DFT results

Ra2PdZrO6 in #225 by PBEsol, harmonic, at constant volume => constant-volume heat capacity at 298 K (PBEsol, harmonic approximation) 205 J/(mol K)